triclinic CaHf15O31 [P1, triclinic] | r2SCAN | field gradient Vzz (Ca): 6.12 ×10²¹ V/m² | field gradient's asymmetry (Ca): 0.54 | quadrupole coupling size (Ca): 6.04 MHz | highest NQR line (Ca): 1.26 MHz
triclinic zirconium fluoride [P-1, triclinic], at 300 K | r2SCAN | median free path (heat carriers): 7.6 nm | median speed (heat carriers): 2.9 km/s | median lifetime (heat carriers): 2.1 ps
Fe2ZrO5 [Cmcm] | r²SCAN+U | bulk over shear modulus: 2.60 | longitudinal sound speed: 7.35 km/s | transverse sound speed: 3.70 km/s | mean sound speed: 4.15 km/s | Debye temperature: 534 K | minimum lattice thermal conductivity: 1.5 W/(m K)
cubic TiNiCuIn [F-43m, cubic], (111) slab, top layer half a plane of Cu, then In and, on the other side, top layer half a plane of Cu, then Ti | r2SCAN | mean surface energy: 1.87 J/m² | mean tensile surface stress averaged over directions: 2.4 N/m
tetragonal Mg2Zr2Al [I4/mmm, tetragonal] | r2SCAN | lowest optical phonon at the zone centre (negative if imaginary): 105.2 cm⁻¹
HfMoSn2S8 [C2/m] | r2SCAN | volume: 23.0 Å³ per atom
tetragonal Zr4Ru5In [P4/mmm, tetragonal] | r2SCAN | plasma frequency: 4.06 eV | rms Fermi velocity: 7.06 ×10⁵ m/s | resistivity times mean free path: 21.9 ×10⁻¹⁶ Ω m² | lowest plasma frequency: 3.23 eV | highest plasma frequency: 4.42 eV | resistivity times mean free path along best axis: 18.6 ×10⁻¹⁶ Ω m²
hexagonal ordered W0.5Mo0.5Se2 [P-6m2, hexagonal] | r²SCAN+rVV10 | shear modulus: 35 GPa | Young's modulus: 85 GPa
tetragonal Ba2CaCeGd2Cu2Ti2O14 [P4mm, tetragonal] | r²SCAN+U | energy above hull: 21 meV/atom | density: 6.52 g/cm³
tetragonal AgCuAl4 [P4/mcc, tetragonal] | PBEsol | volume: 15.9 Å³ per atom
CuPtPS2 [Cmc21], at 300 K | r2SCAN | lattice thermal conductivity within one 100 nm grain (a): 10 W/(m K) | lattice thermal conductivity within one 100 nm grain (b): 2.5 W/(m K) | lattice thermal conductivity within one 100 nm grain (c): 7.2 W/(m K)
orthorhombic aluminium arsenate [Cmmm, orthorhombic], temperature: 300 | r2SCAN | lattice thermal conductivity in its best direction at 300 K by the Boltzmann equation in r2SCAN: 69.16 W/(m K) | mean lattice thermal conductivity with one isotope of each element at 300 K by the Boltzmann equation in r2SCAN: 49.06 W/(m K) | share of the heat-carrying phonons' scattering that is by four-phonon collisions at 300 K by the Boltzmann equation in r2SCAN: 3.3 % | free path beyond which half of the heat is carried at 300 K by the Boltzmann equation in r2SCAN: 67.4 nm | lattice thermal conductivity along a at 300 K by the Boltzmann equation in r2SCAN: 25.65 W/(m K) | lattice thermal conductivity along b at 300 K by the Boltzmann equation in r2SCAN: 52.09 W/(m K)
SiC [F-43m], Co migration by the interstitial mechanism, 3C, charge +1, unpaired electrons: 2 | r2SCAN | migration barrier (in all three dimensions): 2.24 eV
rhombohedral YBiCr2O6 [R3, rhombohedral] | HSE06 | computed least direct gap: 3.64 eV | computed band gap with spin-orbit coupling: 3.17 eV
trigonal MoMn3AlAs4 [P3m1, trigonal] | r²SCAN+rVV10 | density: 5.79 g/cm³ | energy above competing phases: 151 meV/atom | cohesive energy: 3.90 eV/atom | states at Fermi level: 0.34 per eV per atom
rhombohedral CsPt(PO4)2 [R-3, rhombohedral] | r2SCAN | field gradient Vzz (Cs): 4.90 ×10²¹ V/m² | field gradient's asymmetry (Cs): 0.00 | quadrupole coupling size (Cs): 0.406 MHz | highest NQR line (Cs): 0.087 MHz | field gradient Vzz (P): -4.36 ×10²¹ V/m² | field gradient's asymmetry (P): 0.00